Computed values

| Compound | Symmetry | Theory | Volume of the conventional unit cell (8 atoms) [Å³] |
|---|---|---|---|
| WMo2CrN4 | P3m1, No. 156 | PET-OMat-S (machine-learned potential) | 77.47 |